First-principles data

Crystal; Symmetry; Case; Functional; Remark; Result
CeHSe; P63/mmc; -; DFT (r2SCAN); -; "H-site Vzz -0.38 ×10²¹ V/m²; electric field gradient asymmetry η at the hydrogen nucleus 0.00; H quadrupolar coupling constant CQ (absolute value) 0.027 MHz; position of the highest-frequency peak in the hydrogen NQR spectrum 0.020 MHz; Se-site Vzz 3.00 ×10²¹ V/m²; electric field gradient asymmetry η at the selenium nucleus 0.12"
ordered Sr0.5Ca0.5SnO3; Pmn2_1; -; DFT (r2SCAN); -; "me* along b 0.36 m_e; electron effective mass along a 0.41 m_e; c-axis electron effective mass 0.43 m_e"
Mg4CdTe5; P3m1; -; hybrid DFT (HSE06); -; ΔHf -1.0 eV/atom
Sc2Ir3Al; Cmmm; (010) surface; DFT (r2SCAN); -; workfunction 4.2 eV
La2PdPtSn4; Pm; -; DFT (r2SCAN); -; "average Bader volume of La 24.1 Å^3; average Bader volume of Pd 22.9 Å^3; average Bader volume of Pt 26.5 Å^3; average Bader volume of Sn 26.3 Å^3"
Ba2GeSe4; Ama2; -0.8% biaxial strain in the (001) plane; hybrid DFT (HSE06); -; calculated smallest valence-to-conduction band gap at the same k-point 2.889 eV
CsRb2Na3I6; C2/m; -; r2SCAN+rVV10; -; "average Bader volume of Cs 39.7 Å^3; average Bader volume of Rb 30.4 Å^3; average Bader volume of Na 10.8 Å^3; average Bader volume of I 59.7 Å^3"
Ba4Sr3LaIr4Ta4O24; P-43m; (111) surface plane; DFT (r2SCAN); -; specific surface energy 1.1 J/m2
U3O8(OH)2; P-1; -; DFT (r2SCAN); -; "bulk modulus divided by modulus of rigidity 2.19; longitudinal wave velocity 3.75 km s⁻¹; transverse speed of sound 2.00 km s⁻¹; mean sound velocity vm 2.23 km s⁻¹; θD 273 K; minimum lattice thermal conductivity 0.73 W m-1 K-1"
Hf2VNbN4; P3m1; -; DFT (PBEsol); -; "DOS within ~0.2 eV of EF 0.389 states/eV per atom; arithmetic mean of the Voigt and Reuss shear moduli 157.6 GPa; Young's modulus (Voigt–Reuss–Hill average) 402.1 GPa; elastic stiffness constant C11 543.4 GPa; elastic stiffness constant C12 154.8 GPa; elastic stiffness constant C13 177.8 GPa"
Ti3Fe3Ge2Si; P-62m; -; DFT (r2SCAN); -; "Ti 3d electron count per atom (filled states) 3.0; centroid of the occupied Ti 3d PDOS (EF = 0) -1.98 eV; Fe 3d electron count per atom (filled states) 6.9; centroid of the occupied Fe 3d PDOS (EF = 0) -2.29 eV; Ge 4s electron count per atom (filled states) 1.4; centroid of the occupied Ge 4s PDOS (EF = 0) -9.51 eV"
BaAg7Al5; Imm2; -; DFT (r2SCAN); -; "average QTAIM charge of Ba 1.16 e; average QTAIM charge of Ag -0.58 e; average QTAIM charge of Al 0.58 e"
CaRuGe3; I4mm; -; DFT (r2SCAN); -; density of states at the Fermi level 0.51 per eV per atom
TlHoS2; R-3m; holes; r2SCAN+SOC; -; "Seebeck coefficient at 600 K and a carrier concentration of 1e+18 cm⁻³ 468 μV/K; Seebeck coefficient at 600 K and a carrier concentration of 1e+19 cm⁻³ 274 μV/K; Seebeck coefficient at 600 K and a carrier concentration of 1e+20 cm⁻³ 110 μV/K"
MgAl2S4; Pnma; Al on S's site, site 4c at 0.07 0.25 0.77; hybrid DFT (HSE06); further charges may be stable; "triple donor level (+2/+3) above Ev 1.93 eV; triple donor level (+2/+3) below Ec 2.13 eV; double donor level (+1/+2) above Ev 1.97 eV; double donor level (+1/+2) below Ec 2.09 eV; donor level (0/+1) above Ev 2.81 eV; donor level (0/+1) below Ec 1.25 eV"
ordered BeBr1.5Cl0.5; Cm; -; r2SCAN+rVV10; -; electron effective mass m* 0.57 m_e
Cu2MgSiSeS3; Cm; self-localized hole; DFT (r2SCAN); no self-trapped carrier was found; self-trapping energy 0.00 eV
Ag2CuFeF7; C2/c; -; r2SCAN+U; without LO-TO splitting; highest-frequency Γ mode without LO–TO splitting 569 cm^-1
CaZnAl3; I4mm; -; DFT (PBEsol); -; "e-ph-limited resistivity at room temperature, minimised over current direction 7.53 μΩ cm; ratio of the largest to the smallest principal resistivity 4.87; phonon contribution to the electrical resistivity at 77 K (Ziman formula) 1.26 μΩ cm; phonon-limited (1/ρ)(dρ/dT) at room temperature 0.384 % per K; Drude scattering time τ at room temperature 21.9 fs; plasma frequency (PBEsol) 4.67 eV"
Sr(NH3)2Br2; C2/m; -; hybrid DFT (HSE06); -; calculated band gap 5.7 eV
NaTlThCl6; P-31c; -; r2SCAN+rVV10; -; "m* of holes parallel to the (001) plane 1.1 m_e; mh* (∥ c) 0.82 m_e"
Rb3KRh2O6; C2/m; -; r2SCAN shifted to the HSE06 gap; -; "calculated absorption onset relative to the band gap 0.04 eV; lowest photon energy with direct absorption coefficient α_dir ≥ 10 μm⁻¹ 2.14 eV; direct optical absorption coefficient α at λ = 589 nm 0.00 per μm; photovoltaic efficiency limit of a 0.5 μm film from direct optical transitions 7.5 %"
Hf3Sn7O20; P2/m; -; hybrid DFT (HSE06); -; calculated band gap 3.1 eV
CuPtTeO6; C2/c; -; DFT (r2SCAN); -; single-crystal elastic constant C46 -13.8 GPa